Calculated properties

| compound | symmetry | theory | calculated bandgap energy [eV] |
|---|---|---|---|
| Ge$_{2}$N$_{8}$SiSn$_{3}$ | Cm, monoclinic | DFT-HSE06 | 2.06 |
| Cr$_{4}$InMgSe$_{8}$ | F-43m, cubic | DFT-HSE06 | 0.00 |